Computed values

Compound; Space group; Functional; Transport spin polarisation Pt (negative for minority spin) [%]; Plasma frequency anisotropy ωp,max/ωp,mid
Re2C; No. 194; PBEsol; 0.0; 1.6